Computed values

At the r²SCAN+rVV10 level, BaGaBi$_3$ in Pmn2$_1$ shows a formation energy per atom of -0.37 eV per atom.
At the DFT-r2SCAN level, GdTiSbO6 in Pna21 shows a formation energy per atom of -2.84 eV per atom.
At the DFT-HSE06 level, Y3NiAl5 in P-62m shows a formation energy per atom of -0.65 eV per atom.
According to DFT-HSE06, Mg$_3$Al$_4$O$_9$ in Cmm2 has a formation energy per atom of -2.88 eV per atom.
According to DFT-r2SCAN, ZrNiIn in P$\bar{6}$2c has a formation energy per atom of -0.49 eV per atom.
At the r²SCAN+U+rVV10 level, Cs$_2$PbFeCl$_6$ in Immm shows a formation energy per atom of -1.74 eV per atom.
At the DFT-r2SCAN level, Cu$_2$Ge in P$\bar{6}$2m shows a formation energy per atom of 0.19 eV per atom.
At the DFT-r2SCAN level, NbRuIn$_2$Sn$_3$ in R3m shows a formation energy per atom of 0.10 eV per atom.
At the DFT-HSE06 level, Pd(IO$_3$)$_2$ in Pbca shows a formation energy per atom of -0.21 eV per atom.
According to vdW-DF-cx, Na2O2 in P-62m has a formation energy per atom of -1.14 eV per atom. In experiments on it, the formation enthalpy is -510.9 kJ/mol, or -1.324 eV/atom (298 K).
According to DFT-r2SCAN, Pt$_5$AuIn$_2$ in I4/mmm has a formation energy per atom of -0.40 eV per atom.
According to r²SCAN+U, monoclinic Bi$_3$FeMo$_2$O$_{12}$ has a formation energy per atom of -1.74 eV per atom.